With r2SCAN meta-GGA, we obtain for a neutral In-on-Nb antisite in Mg2NbRh4In (P4/mmm) (32-atom cell) a density of states within about 0.4 eV of the Fermi level of 0.252 states/eV per atom.
Calculations on La6CuIn3 (Pnnm) with r2SCAN meta-GGA yield an electrons per atom (filled shells, La 5d) of 2.2, a band centre from the Fermi level (filled shells, La 5d) of -1.39 eV, an electrons per atom (filled shells, La 4f) of 0.1, a band centre from the Fermi level (filled shells, La 4f) of -0.91 eV, an electrons per atom (filled shells, Cu 3d) of 9.6 and a band centre from the Fermi level (filled shells, Cu 3d) of -3.47 eV.
Calculations on Ni₃Pd₂AuSe₈ (R3m) with r2SCAN meta-GGA yield a site moments (Ni) of 0.48 μB.
With r2SCAN meta-GGA, we obtain for largely disordered BaMo on an a-ZrO₂ substrate, with 2 O/nm² at the interface (remark: a learned potential made the glass; this method failed its lab check) an effective work function of 3.491 eV.